Calculated properties

rock-salt SrO (Fm-3m) | GGA-PBE | unit cell volume: 140.2 Å³ | number of atoms in the cell: 8
Ca2DySi3 (Cmcm, no. 63) | r²SCAN | unit cell volume: 547.9 Å³ | number of atoms in the cell: 24 | volume per atom: 22.83 Å³
rock-salt ZnO (Fm-3m) | WC | unit cell volume: 77.94 Å³ | number of formula units Z: 4 | volume per atom: 9.743 Å³
Sn2Nb2O7 (I41, no. 80) | r²SCAN | unit cell volume (Z = 4): 612.5 Å³
LaLu2Cu (P4mm) | HSE | unit cell volume: 111.0 Å³ | number of atoms in the cell: 4 | volume per atom: 27.76 Å³
Ir2RhSe8 (P-1) | SOGGA11 | unit cell volume: 204.1 Å³ | number of formula units Z: 1
K8MnGa4Al3O16(OH)4 (P1) | r²SCAN | unit cell volume: 595.2 Å³ | number of atoms in the cell: 40
CsBa2AsCl2 (P-6m2, no. 187) | MACE-MPA-0 (machine-learned potential) | unit cell volume: 236.0 Å³ | number of formula units Z: 1
Na2InH5 (P4/mmm, no. 123) | AM05 | unit cell volume (8 atoms): 119.7 Å³ | volume per atom: 14.97 Å³
Si2As4O9F2 (C2) | GGA-PBE | unit cell volume (34 atoms): 623.9 Å³
BaMnSb2 (P4/nmm, no. 129) | GGA-PBE | unit cell volume: 244.0 Å³ | number of formula units Z: 2
YAlN2 (P3m1, no. 156) | GGA-PBEsol | unit cell volume: 135.5 Å³ | number of formula units Z: 3